First-principles data

Crystal & Symmetry & System & Functional & Seebeck coefficient at 900 K (doping 1e+18 per cm³) [μV/K] & Seebeck coefficient at 900 K (doping 1e+19 per cm³) [μV/K] & Seebeck coefficient at 900 K (doping 1e+20 per cm³) [μV/K] & Seebeck coefficient at 900 K (doping 1e+21 per cm³) [μV/K] \\
\hline
GaCa$_3$As$_3$ & No. 62 & n-type carriers & HSE06 with spin–orbit coupling & -570 & -391 & -198 & -48 \\